Calculated properties

Q: What does r2SCAN give for the (0 2 1) facet of Zr3RuO (space group Cmcm, orthorhombic) (half a layer of O termination above Zr)?
A: The O surface-atom displacement along the outward normal, referenced to the slab center is -0.35 angstrom.

Q: What does r2SCAN+U give for the (2 0 -1) facet of Ti3O5 (space group C2/m, monoclinic) (O termination above Ti2O2)?
A: The O surface-atom displacement along the outward normal, referenced to the slab center is 0.06 angstrom.

Q: What does r2SCAN give for the (1 0 0) facet of La2RhGa (space group P2_1/m, monoclinic) (Ga termination above La)?
A: The Ga surface-atom displacement along the outward normal, referenced to the slab center is -0.21 angstrom.

Task: estimate the r2SCAN+U result for the (0 0 1) facet of Ba2FeO4 (space group P2_1/c, monoclinic) (Ba termination above O).
Answer: Ba surface-atom displacement along the outward normal, referenced to the slab center -0.12 angstrom

Task: estimate the r2SCAN result for the (1 1 1) facet of rock-salt YP (space group Fm-3m, cubic) (half a layer of Y termination above P).
Answer: Y surface-atom displacement along the outward normal, referenced to the slab center -0.42 angstrom

Task: estimate the r2SCAN result for the (10-14) surface of ScAl(BO3)2 (space group R-3) (ending in O over O and B).
Answer: O surface-atom displacement along the outward normal, referenced to the slab center -0.09 angstrom

Task: estimate the r2SCAN+U result for the (110) surface of perovskite FeTiO3 (space group Pnma) (ending in Fe over O and O).
Answer: Fe surface-atom displacement along the outward normal, referenced to the slab center -0.21 angstrom

Q: What does r2SCAN give for the (110) surface of Fe2AlO4 spinel (space group Fd-3m) (ending in half a plane of FeO2 over FeAlO2)?
A: The Fe surface-atom displacement along the outward normal, referenced to the slab center is -0.42 angstrom.